- trigonal NaGe$_2$ [P-3m1, No. 164], in the unit cell of SrGe$_2$: PET-OMAD-S (machine-learned potential) (remark: without LO-TO splitting) highest phonon wavenumber at q = 0 (without LO–TO splitting) 229 cm-1
- monoclinic Sr$_2$LaTaO$_6$ [P2$_1$/c, No. 14]: r²SCAN density 6.52 g/cm³, energy relative to competing phases 5 meV atom⁻¹, atomization energy per atom 6.62 eV/atom
- monoclinic Li$_4$GeO$_3$(O$_2$) [Pm, No. 6]: r²SCAN density 3.57 g/cm³, energy relative to competing phases 114 meV atom⁻¹, atomization energy per atom 4.26 eV/atom
- orthorhombic AuSH [Aem2, No. 39]: r2SCAN+D4 density 7.02 g/cm³, energy relative to competing phases -21 meV atom⁻¹
- CoCuAg2 [Fm-3m]: PW91 density of states within about 0.2 eV of the Fermi energy 1.474 states/eV per atom, Fermi velocity averaged over the Fermi surface 1.977 10⁵ m/s, spin polarization near the Fermi level -79.40 %, largest local spin magnetic moment μ$_{spin}$ 1.561 Bohr magnetons
- tetragonal iron distannide [I4/mcm, No. 140], (101) face, 8.1 Å slab: r²SCAN (remark: not the ground state; doubtful) work function 4.21 eV
- hexagonal Ba$_3$Al$_4$Ge$_2$ [P-62m, No. 189]: r²SCAN atomic volume 29.6 Å³ per atom
- CsLuCd3S5 [R3m]: r²SCAN density 5.05 g/cm³, energy relative to competing phases 14 meV atom⁻¹, atomization energy per atom 3.59 eV/atom
- tetragonal HfTiPdZn [P4mm, No. 99], superlattice with a 1 + 1 repeat: MACE-MPA-0 (machine-learned potential) bulk elastic modulus 106 GPa
- rhombohedral Ba$_2$Mg(BO$_3$)$_2$ [R-3m, No. 166]: r²SCAN electron effective mass m* 1.00 mₑ
- tetragonal CuMnSI [P4/nmm, No. 129]: GGA-PBE density 4.21 g/cm³, energy relative to competing phases 22 meV atom⁻¹, atomization energy per atom 3.34 eV/atom
- tetragonal Na$_2$CdSnTe$_4$ [I-42m, No. 121]: HSE06 calculated band gap E$_g$ 1.01 eV
- NaPbScF6 [C2/c]: r²SCAN atomic volume 14.2 Å³ per atom
- tetragonal ordered Mg$_{0.5}$Zn$_{0.5}$O [I4$_1$/amd, No. 141]: GGA-PBE shear elastic modulus 85 GPa, Young's modulus E 216 GPa
- trigonal cadmium metaarsenate [P-31m, No. 162], at 6 gigapascals: HSE06 calculated minimum direct band gap 4.503 eV
- tetragonal Cs$_2$Mn$_4$SnAs$_2$ [I4/mmm, No. 139]: r2SCAN+rVV10 density 5.35 g/cm³, energy relative to competing phases 59 meV atom⁻¹, atomization energy per atom 3.20 eV/atom
- tetragonal AlB$_2$P$_2$As [I-4m2, No. 119]: GGA-PBEsol transverse wave speed c$_T$ in a polycrystalline solid 5.072 km s⁻¹, Debye temperature (elastic) 677.0 K
- rhombohedral Zr$_2$Mn$_3$Co$_3$Ir$_2$ [R-3m, No. 166]: r²SCAN density 10.35 g/cm³, atomization energy per atom 5.39 eV/atom, electronic density of states at the Fermi level N(E$_F$) 0.44 per eV per atom
- monoclinic Lu$_4$Nb$_2$O$_{11}$ [P2, No. 3]: r²SCAN net magnetic moment μ 0.00 μB per atom
- orthorhombic perovskite NaOsO$_3$: r²SCAN density 8.03 g/cm³, atomization energy per atom 4.98 eV/atom
- orthorhombic La$_2$MnSi$_2$H$_2$ [Cmcm, No. 63]: r²SCAN atomic volume 17.7 Å³ per atom
- trigonal MgTi$_2$NH [P3m1, No. 156]: r²SCAN density 3.47 g/cm³, atomization energy per atom 4.49 eV/atom, electronic density of states at the Fermi level N(E$_F$) 0.22 per eV per atom
- orthorhombic CsFeO$_2$ [Ima2, No. 46]: HSE06 net magnetic moment μ 0.00 μB per atom
- rhombohedral carbonyl sulfide [R3m, No. 160]: rev-vdW-DF2 calculated band gap E$_g$ 4.58 eV
- RbCdF3 [I4/mcm]: r²SCAN high-frequency dielectric constant 2.31, lowest optical phonon frequency at Γ 28 cm-1, frequency of the highest optical mode at the Γ point (LO–TO splitting included) 497 cm-1
- cubic LiV$_2$O$_4$ [Fd-3m, No. 227], -1.5% uniaxial strain parallel to [001]: SCAN net magnetic moment μ 0.43 μB per atom
- SrCdSb2 [Pnma]: r2SCAN+rVV10 density 6.24 g/cm³, energy relative to competing phases 2 meV atom⁻¹, atomization energy per atom 2.92 eV/atom, electronic density of states at the Fermi level N(E$_F$) 0.07 per eV per atom
- RbBrCl2 [P4/mmm]: r²SCAN density 2.67 g/cm³, energy relative to competing phases 26 meV atom⁻¹, atomization energy per atom 2.36 eV/atom
- hexagonal Ba$_2$CaGa$_6$ [P6/mmm, No. 191]: r²SCAN planar-surface α$_s$ 52 %, plasmonic quality factor −ε$_1$/ε$_2$ at 555 nm 0.00, reflectance at 555 nm 30 %, visible light transmittance of a film 10 nm thick 46 %, difference in reflectivity between polarization directions at a wavelength of 555 nm 6 points, ratio of the second-largest to the largest principal plasma energy 1
- cubic AuZnAs [F-43m, No. 216]: PET-OMat-S (machine-learned potential) formation energy from the elements 0.05 eV/atom
- antifluorite lithium selenide [Fm-3m, No. 225]: r²SCAN net magnetic moment μ 0.00 μB per atom
- shandite-type Ni3Pb2Se2 [R-3m]: PET-OMAD-S (machine-learned potential) elastic constant C$_{44}$ 33.55 GPa, Poisson's ratio (Voigt–Reuss–Hill average) 0.327, speed of sound (longitudinal, polycrystalline) 3.122 km s⁻¹, transverse wave speed c$_T$ in a polycrystalline solid 1.584 km s⁻¹, Debye temperature (elastic) 200.9 K